With PBEsol+DMFT, we obtain for Ir2CoGe4 (001) (C2/m) (film thickness 11.1 Å) (remark: doubtful: the k-mesh, or the interpolation on it, may be too coarse) a Sommerfeld coefficient γ of 10.920 mJ/(mol K²).

Calculations on CoNi4 (I4/m) with PBEsol+DMFT yield a Sommerfeld coefficient γ of 128.40 mJ/(mol K²).

Calculations on Ru2CoAl2 (I4/mmm) with PBEsol+DMFT yield a Sommerfeld coefficient γ of 58.15 mJ/(mol K²).

With PBEsol+DMFT, we obtain for PtCo3Al4 (Im-3m) a Sommerfeld coefficient γ of 37.040 mJ/(mol K²).

Calculations on PtNi3 (R-3m) with PBEsol+DMFT yield a Sommerfeld coefficient γ of 69.64 mJ/(mol K²).

Calculations on MgFe6Ge6 (P6/mmm) with PBEsol+DMFT yield a Sommerfeld coefficient γ of 191.8 mJ/(mol K²).

In experiments on Pd (Fm-3m), the Sommerfeld coefficient is 9.57 mJ/(mol K²). With PBEsol+DMFT, we obtain for hcp Pd a Sommerfeld coefficient γ of 7.585 mJ/(mol K²).

With PBEsol+DMFT, we obtain for NiAg3 (Pm-3m) a Sommerfeld coefficient γ of 11.464 mJ/(mol K²).